Simulation summary

Boltzmann equation in r2SCAN gives Ti4Al2CO [P-3m1] a mean relative phonon linewidth at room temperature (r2SCAN) of 0.5 %.